Crystal & Symmetry & Theory & Result \\
\hline
TaSbO4 & No. 2 & DFT (r2SCAN) & me* (DOS) 6.8 m_e; NC (300 K) 4.4e+20 per cm³; E_CB2 − E_CB1 0.01 eV; hole eff. mass 1.9 m_e; hole density-of-states effective mass 3.6 m_e; VB effective density of states at 300 K 1.7e+20 per cm³ \\
Ba2P2Se6 & No. 148 & r2SCAN+rVV10 & me* (DOS) 0.37 m_e; NC (300 K) 5.6e+18 per cm³; E_CB2 − E_CB1 0.35 eV; hole eff. mass 0.79 m_e; hole density-of-states effective mass 4.6 m_e; VB effective density of states at 300 K 2.5e+20 per cm³ \\
layered double perovskite La2CuSnO6 & - & DFT (r2SCAN) & me* (DOS) 3.3 m_e; NC (300 K) 1.5e+20 per cm³; separation between the lowest conduction band and the next one of the same spin 0.90 eV; hole eff. mass 3.5 m_e; hole density-of-states effective mass 3.6 m_e; VB effective density of states at 300 K 1.7e+20 per cm³ \\
Na3PoF & Pm-3m & DFT (r2SCAN) & me* (DOS) 0.21 m_e; NC (300 K) 2.3e+18 per cm³; E_CB2 − E_CB1 2.31 eV; hole eff. mass 0.72 m_e; hole density-of-states effective mass 2.9 m_e; VB effective density of states at 300 K 1.3e+20 per cm³ \\